Computed values

Compound	Symmetry	Functional	Result
Ag2GeS3	Imm2	r2SCAN	electron DOS effective mass 0.15 m₀; effective density of states at the conduction band edge at 300 K 1.5e+18 cm⁻³; CB1–CB2 separation 2.12 eV; m_h* 1.0 m₀; density-of-states mass m_d* for holes 1.6 m₀; effective density of states in the valence band at 300 K 5.1e+19 cm⁻³
NbAlCa2O6	C2/m	r2SCAN	electron DOS effective mass 1.8 m₀; effective density of states at the conduction band edge at 300 K 6.1e+19 cm⁻³; CB1–CB2 separation 0.10 eV; m_h* 1.8 m₀; density-of-states mass m_d* for holes 3.6 m₀; effective density of states in the valence band at 300 K 1.7e+20 cm⁻³
HoCrO4	I4122	r2SCAN+U	electron DOS effective mass 6.0 m₀; effective density of states at the conduction band edge at 300 K 3.7e+20 cm⁻³; energy separation to the next conduction band of the same spin 0.24 eV; E_CBM(opposite spin) − E_CBM 0.65 eV; m_h* 5.2 m₀; density-of-states mass m_d* for holes 7.8 m₀
CeLa2Tl3S6	C2/m	r2SCAN+rVV10	electron DOS effective mass 8.0 m₀; effective density of states at the conduction band edge at 300 K 5.7e+20 cm⁻³; energy separation to the next conduction band of the same spin 0.00 eV; E_CBM(opposite spin) − E_CBM 0.26 eV; density-of-states mass m_d* for holes 20 m₀; effective density of states in the valence band at 300 K 2.2e+21 cm⁻³
Tb5C2Br9	P2_1/c	r2SCAN+rVV10	electron DOS effective mass 6.9 m₀; effective density of states at the conduction band edge at 300 K 4.5e+20 cm⁻³; CB1–CB2 separation 0.00 eV; m_h* 13 m₀; density-of-states mass m_d* for holes 6.6 m₀; effective density of states in the valence band at 300 K 4.3e+20 cm⁻³
C3H3N3S3	P-1	r2SCAN+rVV10	electron DOS effective mass 2.3 m₀; effective density of states at the conduction band edge at 300 K 8.6e+19 cm⁻³; CB1–CB2 separation 0.10 eV; m_h* 2.6 m₀; density-of-states mass m_d* for holes 4.2 m₀; effective density of states in the valence band at 300 K 2.2e+20 cm⁻³
YMoO4	C2/c	r2SCAN+U	electron DOS effective mass 1.3 m₀; effective density of states at the conduction band edge at 300 K 3.9e+19 cm⁻³; energy separation to the next conduction band of the same spin 0.83 eV; m_h* 12 m₀; density-of-states mass m_d* for holes 12 m₀; effective density of states in the valence band at 300 K 1.1e+21 cm⁻³
Cr2CoGeO6	R3	r2SCAN+U	electron DOS effective mass 3.3 m₀; effective density of states at the conduction band edge at 300 K 1.5e+20 cm⁻³; energy separation to the next conduction band of the same spin 0.34 eV; E_CBM(opposite spin) − E_CBM 0.79 eV; m_h* 11 m₀; density-of-states mass m_d* for holes 16 m₀
AlTl2LiF6	Fm-3m	r2SCAN	electron DOS effective mass 1.1 m₀; effective density of states at the conduction band edge at 300 K 3e+19 cm⁻³; CB1–CB2 separation 1.15 eV; m_h* 1.7 m₀; density-of-states mass m_d* for holes 9.5 m₀; effective density of states in the valence band at 300 K 7.4e+20 cm⁻³
TeSe2O6	P2_1/c	r2SCAN	electron DOS effective mass 0.49 m₀; effective density of states at the conduction band edge at 300 K 8.6e+18 cm⁻³; CB1–CB2 separation 0.52 eV; m_h* 0.53 m₀; density-of-states mass m_d* for holes 1.2 m₀; effective density of states in the valence band at 300 K 3.3e+19 cm⁻³
Be2SrBaCl8	R-3	r2SCAN+rVV10	electron DOS effective mass 2.2 m₀; effective density of states at the conduction band edge at 300 K 8e+19 cm⁻³; CB1–CB2 separation 0.23 eV; m_h* 5.7 m₀; density-of-states mass m_d* for holes 7.4 m₀; effective density of states in the valence band at 300 K 5e+20 cm⁻³
WCrInO6	P-31c	r2SCAN+U	electron DOS effective mass 1.9 m₀; effective density of states at the conduction band edge at 300 K 6.7e+19 cm⁻³; energy separation to the next conduction band of the same spin 0.33 eV; m_h* 9.4 m₀; density-of-states mass m_d* for holes 9.6 m₀; effective density of states in the valence band at 300 K 7.4e+20 cm⁻³
CH3Cl3Sn	Pnma	r2SCAN+rVV10	electron DOS effective mass 0.74 m₀; effective density of states at the conduction band edge at 300 K 1.6e+19 cm⁻³; CB1–CB2 separation 0.38 eV; m_h* 2.3 m₀; density-of-states mass m_d* for holes 4.4 m₀; effective density of states in the valence band at 300 K 2.3e+20 cm⁻³
ErHo2Na3S6	C2/m	r2SCAN	electron DOS effective mass 1.4 m₀; effective density of states at the conduction band edge at 300 K 4.1e+19 cm⁻³; CB1–CB2 separation 0.44 eV; m_h* 0.97 m₀; density-of-states mass m_d* for holes 1.9 m₀; effective density of states in the valence band at 300 K 6.6e+19 cm⁻³
Ba2MgO6H6	P2_1/c	r2SCAN	electron DOS effective mass 0.45 m₀; effective density of states at the conduction band edge at 300 K 7.5e+18 cm⁻³; CB1–CB2 separation 0.63 eV; m_h* 5.0 m₀; density-of-states mass m_d* for holes 8.1 m₀; effective density of states in the valence band at 300 K 5.7e+20 cm⁻³
GaAgSr2F8	C2/m	r2SCAN	electron DOS effective mass 0.67 m₀; effective density of states at the conduction band edge at 300 K 1.4e+19 cm⁻³; CB1–CB2 separation 2.66 eV; m_h* 5.1 m₀; density-of-states mass m_d* for holes 9.9 m₀; effective density of states in the valence band at 300 K 7.9e+20 cm⁻³
MoSc6O12	R-3	r2SCAN	electron DOS effective mass 12 m₀; effective density of states at the conduction band edge at 300 K 1.1e+21 cm⁻³; CB1–CB2 separation 0.04 eV; m_h* 2.7 m₀; density-of-states mass m_d* for holes 3.4 m₀; effective density of states in the valence band at 300 K 1.5e+20 cm⁻³
Rb2TiI2Cl4	I4/mmm	r2SCAN+rVV10	electron DOS effective mass 7.4 m₀; effective density of states at the conduction band edge at 300 K 5e+20 cm⁻³; CB1–CB2 separation 0.00 eV; m_h* 1.5 m₀; density-of-states mass m_d* for holes 2.9 m₀; effective density of states in the valence band at 300 K 1.2e+20 cm⁻³
Sr3P4O13	P-1	r2SCAN	electron DOS effective mass 0.49 m₀; effective density of states at the conduction band edge at 300 K 8.7e+18 cm⁻³; CB1–CB2 separation 1.39 eV; m_h* 7.8 m₀; density-of-states mass m_d* for holes 12 m₀; effective density of states in the valence band at 300 K 1e+21 cm⁻³
C20H16N4O16Pr2	P-1	r2SCAN+rVV10	electron DOS effective mass 6.0 m₀; effective density of states at the conduction band edge at 300 K 3.7e+20 cm⁻³; CB1–CB2 separation 0.02 eV; m_h* 46 m₀; density-of-states mass m_d* for holes 18 m₀; effective density of states in the valence band at 300 K 1.9e+21 cm⁻³
FePbTlF6	P3	r2SCAN+U	electron DOS effective mass 27 m₀; effective density of states at the conduction band edge at 300 K 3.5e+21 cm⁻³; energy separation to the next conduction band of the same spin 0.01 eV; m_h* 3.6 m₀; density-of-states mass m_d* for holes 4.8 m₀; effective density of states in the valence band at 300 K 2.6e+20 cm⁻³
C12H11CdCl2N5O3	P-1	r2SCAN+rVV10	electron DOS effective mass 12 m₀; effective density of states at the conduction band edge at 300 K 9.9e+20 cm⁻³; CB1–CB2 separation 0.17 eV; m_h* 2.5 m₀; density-of-states mass m_d* for holes 4.8 m₀; effective density of states in the valence band at 300 K 2.7e+20 cm⁻³
V4Cs2O9	P4_2/m	r2SCAN+U	electron DOS effective mass 16 m₀; effective density of states at the conduction band edge at 300 K 1.5e+21 cm⁻³; energy separation to the next conduction band of the same spin 0.00 eV; m_h* 18 m₀; density-of-states mass m_d* for holes 17 m₀; effective density of states in the valence band at 300 K 1.7e+21 cm⁻³
PaNa4F10	P4/m	r2SCAN	electron DOS effective mass 29 m₀; effective density of states at the conduction band edge at 300 K 3.8e+21 cm⁻³; energy separation to the next conduction band of the same spin 0.00 eV; m_h* 7.3 m₀; density-of-states mass m_d* for holes 8.6 m₀; effective density of states in the valence band at 300 K 6.4e+20 cm⁻³